Simulation summary

- CuPt<sub>2</sub>B [#74]: PET-MAD-S 1.6 (machine-learned potential) volume of the unit cell (16 atoms) 201.9 Å³, volume per atom 12.62 Å³
- AgMnFeO4 [P2/m]: r²SCAN+U cell volume 91.84 Å³, number of formula units Z 1, volume per atom 13.12 Å³